Formula  Symmetry  Case  Functional  Result
HfTiSi2O8  I-4m2  -  BLYP  mean atomic volume 10.8 Å³/atom
CuZnGaO₃  P3m1  with the lattice vectors of CuZnAlO₃  rev-vdW-DF2  mean density of states in a window of roughly ±0.2 eV centred on E_F 0.761 states/eV per atom
Pt₈Ga₂Si  C2/m  -  r2SCAN  Bader volume averaged over Pt sites 17.8 Å3; Bader volume averaged over Ga sites 10.0 Å3; Bader volume averaged over Si sites 6.7 Å3
tin disulfide  R-3m  Sn 3d XPS peak, reference: white tin, in space group 141  r2SCAN  core-level-to-VBM binding energy difference 485.14 eV; XPS binding energy shift 0.24 eV; initial-state contribution to the core-level shift -0.73 eV; final-state contribution to the core-level shift 0.96 eV
NaLiCdSiS₂Se₂  P1  -  PBEsol  wavenumber of the lowest-lying optical phonon at the Brillouin zone centre (negative if imaginary) 54.20 cm⁻¹; average ε_∞ 5.147; long-wavelength index of refraction (isotropic average) 2.269
Ca₂RhCuGa  Imm2  -  r2SCAN  wavenumber of the lowest-lying optical phonon at the Brillouin zone centre (negative if imaginary) 103.7 cm⁻¹
LiCaGaN2  P21/c  P substituting for N (site 2 of 2), 1 in 16  PET-OMat-S (machine-learned potential)  ΔE_sub 1.30 eV
MnPt₂  Cmcm  -  r2SCAN  R(450 nm) 61 %; R(550 nm) 61 %; R(633 nm) 61 %; R(650 nm) 62 %